Simulation summary

## SrCaRh2Sn2 (Imma)
AM05 results
remark: doubtful: it includes the strain energy of another functional's geometry
mixing energy relative to SrRhSn and CaRhSn in the P4/nmm structure: 6.233 meV atom⁻¹